In experiments on SbCl3 (Pnma), the formation enthalpy is -382.2 kJ/mol (298.15 K). SbCl3 (R-3c) was studied in DFT-r2SCAN, where its formation enthalpy equals -0.94 eV atom⁻¹.